BeAlF5 (C2/c)
functional: r2SCAN
energy of formation: -3.7 eV per atom

cubic NiAlSb (F-43m)
functional: HSE06
energy of formation: -0.4 eV per atom

orthorhombic AlCrO<sub>4</sub>F (Pnna)
functional: r2SCAN+rVV10
energy of formation: -2.5 eV per atom

O3-nickel dioxide
functional: r2SCAN+D3(BJ)
energy of formation: -0.9 eV per atom

orthorhombic Fe<sub>5</sub>Pd (Cmmm)
functional: r2SCAN
energy of formation: 0.0 eV per atom

monoclinic chromium(III) chloride (C2/m)
functional: HSE06+D3
remark: D3 may have made this false
energy of formation: -1.6 eV per atom
measured: formation enthalpy -136.2 kcal/mol, or -1.477 eV/atom (violet form)

tetragonal Ir<sub>2</sub>PtNiAl<sub>2</sub> (P4mm)
functional: HSE06
energy of formation: -0.7 eV per atom

monoclinic Li<sub>2</sub>MgPuSe<sub>4</sub> (P2/m)
functional: r2SCAN
energy of formation: -1.5 eV per atom

rhombohedral CsBe<sub>2</sub>SbCl<sub>8</sub> (R-3)
functional: r2SCAN+rVV10
energy of formation: -1.6 eV per atom

fluorite-type strontium chloride (Fm-3m)
functional: rev-vdW-DF2
energy of formation: -2.7 eV per atom
measured: formation enthalpy -828.9 kJ/mol (cubic, 298 K)

Na2Mg(CO3)2 (R-3)
functional: r2SCAN+rVV10
energy of formation: -2.1 eV per atom

tetragonal ordered NbVSi<sub>2</sub>As<sub>1.5</sub>P<sub>0.5</sub> (I4mm)
functional: PET-OMat-S (machine-learned potential)
energy of formation: -0.5 eV per atom

C14 Laves phase NbFe<sub>2</sub> (P6<sub>3</sub>/mmc)
functional: r2SCAN
energy of formation: 0.0 eV per atom
measured: formation enthalpy -61.4 kJ/mol (C14)

tetragonal TaNb<sub>2</sub>Mo<sub>5</sub> (I4/mmm)
functional: r2SCAN
energy of formation: -0.1 eV per atom

Cl12Cu3Li4Rb (Im-3)
functional: r2SCAN
energy of formation: -1.4 eV per atom

tetragonal MnFe<sub>5</sub>Al<sub>4</sub> (P4/mmm)
functional: HSE06
remark: doubtful: it includes the strain energy of another functional's geometry
energy of formation: 0.2 eV per atom